r2SCAN meta-GGA predicts that rhombohedral Ga10O16Zn [R3m] has a conventional cell volume (hexagonal axes) of 840.0 Å³ and a number of formula units Z of 3.